Calculated properties

USiSe [I4/mmm] / DFT-r2SCAN / volume: 21.7 Å³ per atom